- Li2DyErS4 (P2/m, No. 10): r2SCAN hole effective mass perpendicular to the bc plane 0.45 m₀, b-axis hole effective mass 2.2 m₀, hole effective mass along the c axis 2.2 m₀
- Ba4Sr2Ca3 (C2/m, No. 12): r2SCAN elastic stiffness constant C11 24.9 GPa, elastic stiffness constant C12 10.3 GPa, elastic stiffness constant C13 -1.9 GPa, elastic stiffness constant C22 16.8 GPa, elastic stiffness constant C23 8.0 GPa, elastic stiffness constant C33 22.5 GPa